## Mg2SiO4 (P-3m1, #164)
PET-OMat-S (machine-learned potential) results
orientation-averaged phonon thermal conductivity at 300 K: 7.080 W/m·K
lattice thermal conductivity perpendicular to the c axis at 300 K: 4.738 W/m·K
c-axis component of the lattice thermal conductivity tensor at 300 K: 11.76 W/m·K
lattice thermal conductivity (κ_xx + κ_yy + κ_zz)/3 at 300 K with one isotope per element: 7.202 W/m·K
experiment: Mg2SiO4 (forsterite, Pnma): thermal conductivity 3 W/(m K) (ceramic, 298 K), thermal conductivity 3.3 W/(m K) (ceramic), thermal conductivity 0.034 W/(cm K), or 3.4 W/(m K) (ceramic)